First-principles data

DFT-r2SCAN predicts that SrPt$_{3}$O$_{6}$ (Cmmm, No. 65) has a softest optical mode frequency at q = 0 (negative if unstable) of 104.6 1/cm, an isotropically averaged linear thermal expansion coefficient (TEC) at room temperature of 4.832 ×10⁻⁶ K⁻¹, a thermodynamic Grüneisen parameter γ$_{th}$ at room temperature of 1.141, a Cp (300 K) of 189.1 J/(mol K) and an absolute entropy at 298.15 K of 194.9 J/(mol K).

DFT-r2SCAN predicts that Remeika phase La$_{3}$Rh$_{4}$Sn$_{13}$ has an energy above the hull (EAH) of 0.0 meV atom⁻¹, a cohesion energy of 4.41 eV atom⁻¹, an electronic density of states at the Fermi level N(E$_{F}$) of 0.30 per eV per atom, a band-structure Sommerfeld coefficient γ$_{band}$ of 14.0 mJ/(mol K²), a density of 8.35 g/cc and an E$_{form}$ (SOC) of -0.614 eV atom⁻¹.